First-principles data

When Ni5CuAl6 [Cmmm] is calculated with r²SCAN, the ħω_p (intraband, unscreened) is 6.39 eV, the smallest eigenvalue of the unscreened plasma frequency tensor is 6.04 eV, the lowest plasmon frequency is 17.86 eV, the solar-weighted absorptance of an optically thick sample is 37 %, the luminous transmittance T_lum for a 10 nm thin film is 34 % and the spectral extent of optical hyperbolicity is 0.00 eV.
When AgF3 (silver trifluoride) [Pnma] is calculated with r2SCAN shifted to the HSE06 gap, the calculated onset–gap separation (E_onset − E_gap) is 0.27 eV, the direct-transition absorption onset at α = 10 × 10⁴ cm⁻¹ is 2.37 eV, the α_dir(589 nm) is 0.00 per μm and the theoretical maximum power conversion efficiency of a 0.5 μm thick solar cell from direct absorption is 13.4 %.
When Sr2Ba2SiGe [Imma] is calculated with r²SCAN, the calculated bandgap energy is 0.00 eV.
When Ti2Nb2In [C2/m] is calculated with r²SCAN, the ħω_p (intraband, unscreened) is 2.73 eV, the smallest eigenvalue of the unscreened plasma frequency tensor is 2.27 eV, the lowest plasmon frequency is 17.52 eV, the solar-weighted absorptance of an optically thick sample is 40 %, the luminous transmittance T_lum for a 10 nm thin film is 17 % and the spectral extent of optical hyperbolicity is 0.00 eV.
We ran r²SCAN on Ru2MnAl [P4/mmm] and found that its volume per atom is 13.2 Å3/atom.
When Zr2Co3Ni4 [Fmmm] is calculated with r²SCAN, the average Bader charge of Zr is 1.62 e, the average Bader charge of Co is -0.34 e and the average Bader charge of Ni is -0.56 e.
When Na2SrPuBr8 [P2/m] is calculated with r2SCAN+rVV10 shifted to the HSE06 gap, the calculated onset–gap separation (E_onset − E_gap) is 0.06 eV, the direct-transition absorption onset at α = 10 × 10⁴ cm⁻¹ is 3.84 eV, the α_dir(589 nm) is 3.8 per μm and the theoretical maximum power conversion efficiency of a 0.5 μm thick solar cell from direct absorption is 26.2 %.
We ran HSE on FePd2O6 [P-31m] and found that its calculated Eg (direct) is 1.56 eV.
When the junction between Cd0.625Zn0.375S and Ge, strained to GaAs (110) is calculated with HSE06+SOC, the band offset VBM(Zn0.375Cd0.625S) − VBM(Ge) is -2.01 eV, the calculated bandgap of Cd0.625Zn0.375S is 2.44 eV and the calculated bandgap of Ge is 0.711 eV.
We ran r²SCAN on SrMgH4 [Cmc21] (at 300 K) and found that its Λ_median of heat-carrying phonons is 35 nm, its median phonon group velocity (heat-carrying modes) is 3.3 km/s and its median relaxation time of heat-carrying phonons is 9.9 ps.
When C16H22N2 [P-1] is calculated with r2SCAN+rVV10, the stiffness coefficient c44 is 3.7 GPa, the stiffness coefficient c55 is 5.7 GPa, the stiffness coefficient c66 is 14.8 GPa, the stiffness coefficient c14 is -1.8 GPa, the stiffness coefficient c15 is -5.0 GPa and the stiffness coefficient c16 is 7.3 GPa.
We ran r2SCAN+rVV10 on C13H14O7 [C2/c] and found that its E_hull is 173 meV/atom, its cohesive energy (E_coh) is 4.98 eV atom⁻¹ and its density is 1.59 g cm⁻³.
When NaSrCrF6 [P2_1/c] is calculated with r2SCAN+U, the μ0M is 0.28 T.
We ran r²SCAN on Zr4InSn [P4/mcc] and found that its bulk modulus is 104 GPa.
We ran GGA-PBEsol on BaYAgSTeSe [Cmc2_1] and found that its average high-frequency dielectric constant is 8.204 and its zero-frequency electronic refractive index (directional average) is 2.864.
We ran r2SCAN+rVV10 on AgSc2Se4 [Fd-3m] (remark: metallic, and in good metals electrons carry most of the heat) and found that its Pugh's ratio B/G is 5.74, its compressional wave velocity is 4.01 km/s, its shear wave velocity is 1.51 km/s, its vm is 1.71 km/s, its Debye temperature is 175 K and its amorphous limit of the lattice thermal conductivity is 0.46 W/mK.
When SrZn2As2 [P-3m1] is calculated with HSE06+SOC, the intrinsic electrical conductivity divided by the relaxation time at 600 K is 0.00020 ×10¹⁸ per Ω m s and the intrinsic electrical conductivity divided by the relaxation time at 900 K is 0.012 ×10¹⁸ per Ω m s.
We ran r²SCAN on MgHg2Zn4O7 [R3m] and found that its E_form is -1.36 eV atom⁻¹.
When a Th2GeTe(10-17) slab [R-3m] is calculated with r²SCAN, the WF is 3.38 eV.
When orthorhombic perovskite praseodymium indate is calculated with r²SCAN, the nearest-neighbour bond length d(In–O) is 2.16 Å and the nearest-neighbour bond length d(Pr–O) is 2.36 Å.
We ran r²SCAN on NbSi2 (niobium disilicide) [Cmcm] and found that its frequency of the lowest Γ-point optical mode (negative values denote imaginary frequencies) is 113.1 1/cm.
We ran r²SCAN on Ta3C2As2 [R-3m] and found that its E_form is -0.40 eV atom⁻¹.
When Ti4Cr [I4/m] is calculated with SevenNet-l3i5 (machine-learned potential) (remark: without LO-TO splitting), the highest-frequency Γ mode without LO–TO splitting is 214 1/cm.
When 2H-zinc(II) selenide is calculated with TASK, the calculated widest band gap in the vicinity of the Fermi level is 2.951 eV and the calculated HOMO-LUMO gap is 2.951 eV. When it is measured, the band gap is 2.8 eV (wurtzite, 0 K, direct).